Calculated properties

Compound & Functional & Area fraction of {001} facets in the Wulff shape [%] \\
\hline
tetragonal bilayer strontium ruthenate & r²SCAN & 39.6 \\